Calculated properties

compound & space group & system & theory & remark & result \\
\hline
BaPt₂Au & R-3m & - & r²SCAN & - & electron occupation of the 5p subshell per barium atom 6.0; barycentre of the filled part of the Ba 5p band referenced to the Fermi energy -13.82 eV; electron occupation of the 5d subshell per platinum atom 9.2; barycentre of the filled part of the Pt 5d band referenced to the Fermi energy -2.89 eV; electron occupation of the 5d subshell per gold atom 9.7; barycentre of the filled part of the Au 5d band referenced to the Fermi energy -4.59 eV \\
SmRhO₃ & P2₁/m & - & r2SCAN+rVV10 & - & formation enthalpy -2.43 eV atom⁻¹ \\
Co₃NiGa₂ & P-3m1 & - & PBEsol+DMFT & - & largest screened d-shell local moment in the paramagnetic phase 0.416 Bohr magnetons; maximum short-time (τ = 0) d-shell moment 1.454 Bohr magnetons; quasi-particle mass in units of the bare band mass 1.862 \\
CaIr2Sb2 & P4/nmm & - & r²SCAN & - & Ca-site V_zz 0.75 ×10²¹ V/m²; η_Q(Ca) 0.00; unsigned quadrupole coupling constant (QCC) of Ca 0.740 MHz; maximum calcium nuclear quadrupole resonance (NQR) frequency 0.159 MHz \\
Sr2Ru2Ge2N & C2/m & (001) surface, ending in Sr over Ge & r²SCAN & - & work function φ 2.44 eV \\
HfTi₃Sn₂C₂ & P3m1 & - & r²SCAN & - & ε′(633 nm) 5.6; dielectric loss factor ε″ at 633 nm wavelength 18 \\
Ca₃Ga₂Sb₄ & C2/c & - & r²SCAN & - & calculated density 4.625 g/cm^3; nearest-neighbor distance averaged over all atoms 2.817 Å; lattice parameter a 13.85 Å; unit-cell parameter b 10.92 Å; c-axis length 7.098 Å; cell angle beta (conventional cell) 92.66 degrees \\
La₃Rh₂IrSn₃ & P-62m & - & r²SCAN & - & average La Bader charge 1.42 e; average Rh Bader charge -1.29 e; average Ir Bader charge -1.48 e; average Sn Bader charge -0.07 e \\
Sc2Co2Sn & C2/c & - & r²SCAN & - & Bader volume averaged over Sc sites 11.6 Å3; Bader volume averaged over Co sites 19.0 Å3; Bader volume averaged over Sn sites 25.3 Å3 \\
Pa-3 MgTe2(100) on Pna21 CdP2(010) & - & - & r2SCAN+rVV10 & - & interfacial work of separation 0.52 J/m2; shortest nearest-neighbor distance across the interface 2.66 Å; interface dipole potential 0.89 eV \\
Al₂Te₂Se & Imm2 & - & r2SCAN+rVV10 and r2SCAN & - & effective LO phonon energy ħω_LO 33 meV \\
CaMg5As4 & P-3m1 & -1.5% biaxial strain in the (10-10) plane & LDA & - & E(ε) − E(0) 3.218 meV per atom; mean biaxial stress (tension positive) -1.637 GPa \\
CaPd₂P₂ & I4/mmm & - & r²SCAN & - & ε′(633 nm) 3.5; dielectric loss factor ε″ at 633 nm wavelength 13 \\
VPd₅ & Cmmm & - & r²SCAN & - & volume dependence of the magnetic moment, ∂ln m/∂ln V 1.56; bulk modulus under hydrostatic loading 182 GPa \\
AlPt₅P & P4/mmm & - & LDA+SOC & - & density of electronic states g(E) within roughly 0.2 eV on either side of the Fermi level 0.157 states/eV per atom \\
NdTeCl & P4/nmm & - & r2SCAN+rVV10 & - & electron occupation of the 5d subshell per neodymium atom 1.8; electron occupation of the 5s subshell per tellurium atom 1.7; VBM-referenced center of mass of the occupied Te 5s partial DOS -10.35 eV; electron occupation of the 5p subshell per tellurium atom 4.6; VBM-referenced center of mass of the occupied Te 5p partial DOS -1.85 eV; electron occupation of the 3p subshell per chlorine atom 5.4 \\
MnSiON & Pca2₁ & - & r2SCAN+U and HSE06 & - & maximum thickness-shear-mode (TSM) coupling coefficient k² 9.9 %; maximum effective transverse piezoelectric coefficient e_31,f 0.87 C/m2; (e_31,f²/ε)_max 6.2 GPa \\
Ti₃Ru₃IrPt₂Sn₃ & Imm2 & +2.25% uniaxial strain parallel to [100] & HSEsol & doubtful: the average over energy may be far from the value at the Fermi level itself, and can even change the other way & density of electronic states g(E) within roughly 0.4 eV on either side of the Fermi level 0.217 states/eV per atom \\
Zr₆SiBi₂ & P-62m & - & r²SCAN & - & formation enthalpy -0.61 eV atom⁻¹ \\
GdLuO3 & Pnma & - & r²SCAN & - & average volume per atom 13.7 A^3/atom \\
Cs₂Bi₂ZnS₅ & Pnma & - & r2SCAN+rVV10 shifted to the HSE06 gap & - & calculated optical absorption onset relative to E_g 0.11 eV; direct-transition absorption onset at α = 10 × 10⁴ cm⁻¹ 3.17 eV; direct absorption coefficient at 589 nm 0.00 per μm; maximum theoretical PV efficiency for a 0.5-micrometer-thick absorber (direct absorption only) 11.8 % \\
VMoP2 & Pmc21 & - & r²SCAN & - & calculated band gap 0.00 eV \\
Er₂Ru₂O₇ pyrochlore & - & - & r2SCAN shifted to the HSE06 gap & - & direct absorption coefficient at 589 nm 9.7 per μm; maximum theoretical PV efficiency for a 0.5-micrometer-thick absorber (direct absorption only) 21.3 % \\
Hf₄NiIr₃ & I4/mmm & - & r²SCAN & - & small-sphere absorption in water over the 400–700 nm range 18 μm²/μm³; small-sphere absorption in water over the 700–1350 nm range 6.2 μm²/μm³ \\